calcium zirconium oxide Ca<sub>2</sub>Zr<sub>3</sub>O<sub>8</sub> (C2/m) by r2SCAN+D3(BJ)-ATM => relative permittivity ε<sub>r</sub> (electronic contribution, averaged over directions) 3.727, static refractive index n(0) averaged over directions 1.931
Ba<sub>2</sub>Y<sub>2</sub>Ag<sub>2</sub>S<sub>2</sub>TeSe<sub>3</sub> (Cm) by r2SCAN meta-GGA => relative permittivity ε<sub>r</sub> (electronic contribution, averaged over directions) 6.602, static refractive index n(0) averaged over directions 2.569
In2Ga3P4As (Imm2) by r2SCAN meta-GGA => relative permittivity ε<sub>r</sub> (electronic contribution, averaged over directions) 10.05, static refractive index n(0) averaged over directions 3.170
Li<sub>4</sub>Ag<sub>4</sub>SeS<sub>3</sub> (Cm) by r2SCAN meta-GGA (remark: doubtful) => relative permittivity ε<sub>r</sub> (electronic contribution, averaged over directions) 5.731, static refractive index n(0) averaged over directions 2.394